Simulation summary

Crystal  Symmetry  Method  Result
KPb5AlO12  C2/m  DFT (r2SCAN)  net spin moment 0.00 μB per atom
Ag<sub>2</sub>Sb<sub>3</sub>Te<sub>3</sub>Se<sub>2</sub>  I4/mmm  r²SCAN+rVV10  plasma frequency 4.62 eV; Fermi velocity v<sub>F</sub> (rms) 8.51 ×10⁵ m/s; ρ<sub>0</sub> × λ 22.2 ×10⁻¹⁶ Ω m²; min. plasma freq. 0.93 eV; maximum Drude plasma frequency 5.61 eV; ρλ along the most favorable axis 15.2 ×10⁻¹⁶ Ω m²
BaNbCuAs<sub>2</sub>  I-4m2  rSCAN  calculated bandgap 0.00 eV
MnCoB  Ima2  DFT-PBEsol  bulk modulus B<sub>0</sub> 275 GPa